Simulation summary

Within r²SCAN, YPdGa (Pnma) (remark: without LO-TO splitting) is found to have a highest optical phonon frequency at Γ of 208 cm-1.

Na3FeF6 (P21/c) was studied in HSE, where its calculated energy band gap equals 5.39 eV.

Nb5Ag (Cmmm) (uniaxially strained by -3% along [100]) was studied in r²SCAN, where its maximum first-shell Nb–neighbour separation r_max equals 3.418 Å and its avg. transverse strain εT equals 1.062 %.

Within r²SCAN+U, with HSE06's ε∞, MnGaV2O8 (P-1) is found to have a low-frequency dielectric constant of 20.7.

Within HSE, BaPbF2Br2 (P4mm) is found to have a calculated energy band gap of 4.36 eV.

SrZnP (Pnma) was studied in r²SCAN, where its zz component of the Sr electric-field-gradient tensor in its principal axis system equals 2.78 ×10²¹ V/m², its asymmetry parameter of the electric field gradient at Sr equals 0.17, its magnitude of the Sr quadrupole coupling constant equals 20.5 MHz, its Sr NQR frequency ν_NQR (highest line) equals 3.41 MHz, its zz component of the Zn electric-field-gradient tensor in its principal axis system equals 5.28 ×10²¹ V/m² and its asymmetry parameter of the electric field gradient at Zn equals 0.55.

Within r²SCAN, Hf3Nb3Al2 (Pmmm) is found to have a calculated band-gap energy (incl. SOC) of 0.00 eV.

FrRb2PdF5 (P4/mbm) was studied in r²SCAN, where its NN Pd–F separation equals 1.96 Å, its NN Rb–F separation equals 2.78 Å and its NN Fr–F separation equals 3.20 Å.

Within r²SCAN, Sr4Hf3RuO12 (P4/mmm) is found to have a density ρ of 7.267 g/cm³, an average nearest-neighbour interatomic distance of 2.186 Å, an a-axis length of 4.073 Å, a lattice parameter c of 16.24 Å and an average nearest-neighbor distance at the 12-coordinate Sr site of 2.877 Å.

Li2InGaSe2Te2 (C2) was studied in SevenNet-l3i5 (machine-learned potential), where its average volume per atom equals 29.0 Å^3/atom.

MgAl2O4(110) [Fd-3m] covered by BaTiO3(11-20) [R3m] was studied in r²SCAN+rVV10, where its work of separation (WoS) equals 2.70 J m⁻², its d_min (film–substrate) equals 1.83 Å and its potential step due to the interface dipole equals -0.58 eV.

Mg2MnRh3 (Cmmm) was studied in r²SCAN, where its zz component of the Mn electric-field-gradient tensor in its principal axis system equals -0.57 ×10²¹ V/m², its asymmetry parameter of the electric field gradient at Mn equals 0.00, its magnitude of the Mn quadrupole coupling constant equals 4.51 MHz and its Mn NQR frequency ν_NQR (highest line) equals 1.35 MHz.

Within r²SCAN, K3Lu(PO4)2 (P21/m) is found to have a bulk-to-shear modulus ratio of 1.61, a longitudinal acoustic velocity of 5.16 km/s, a transverse wave speed cT of 3.01 km/s, a mean sound velocity vm of 3.34 km/s, a characteristic Debye temperature Θ of 416 K and a lower limit of lattice thermal conductivity of 1.1 W m-1 K-1.

YZr2Te3 (Pmm2) was studied in r²SCAN+rVV10 (remark: the magnetic order is undecided), where its max. atomic moment equals 0.21 μ_B, its saturation magnetisation μ_0M_s equals 0.00 T, its abs((N_↑ − N_↓)/(N_↑ + N_↓)) at EF equals 24 % and its lowest energy among non-FM spin configurations, referenced to FM equals -1 meV per magnetic atom.

Li on the Be site in K4BeP2 (R-3m) (growth conditions giving the lowest defect formation energy) was studied in r²SCAN+rVV10 with HSE06 band edges (remark: further charges may be stable), where its defect formation energy at the valence band maximum (q = 0) equals 0.88 eV and its defect formation energy at the valence band maximum (q = -1) equals 1.99 eV.

Within r²SCAN + spin-orbit coupling, ZnGeAsP (I212121) (remark: The undoped crystal's own electrons and holes change the coefficient by 10 μV/K or more up to 10¹⁸ per cm³ at 900 K, and the second set's often at heavier doping and lower temperature too. Those values hang on the gap, and on giving electrons and holes the same relaxation time. r2SCAN usually makes a gap too narrow. HSE06 gives these bands a gap of 1.60 eV) is found to have an undoped electrical conductivity over relaxation time at 600 K of 0.00010 ×10¹⁸ per Ω m s and an undoped electrical conductivity over relaxation time at 900 K of 0.0095 ×10¹⁸ per Ω m s.